Simulation summary

[r²SCAN+rVV10] AsBa6Bi2P (space group P21/c): electron density-of-states effective mass = 0.21 m_e, Nc at 300 K = 2.5e+18 cm⁻³, energy separation to the next conduction band = 0.50 eV, hole effective mass = 1.9 m_e, hole density-of-states effective mass = 2.9 m_e, effective valence band density of states (300 K) = 1.2e+20 cm⁻³
[HSE06 with spin–orbit coupling] AlSiP (space group R3m), holes: absolute Seebeck coefficient S(T = 300 K) at doping level N = 1e+18 cm⁻³ = 489 μV/K, absolute Seebeck coefficient S(T = 300 K) at doping level N = 1e+19 cm⁻³ = 298 μV/K, absolute Seebeck coefficient S(T = 300 K) at doping level N = 1e+20 cm⁻³ = 132 μV/K, absolute Seebeck coefficient S(T = 300 K) at doping level N = 1e+21 cm⁻³ = 30 μV/K
[HSE06] Br8Cs3Tl3V (space group R-3m): calculated bandgap = 3.30 eV
[r2SCAN] AlCuO8W2 (space group P2/c): hole mass along an axis tilted 22° from [101] = 1.1 m_e, hole effective mass along b = 1.5 m_e, hole mass along an axis tilted 20° from [10−1] = 4.7 m_e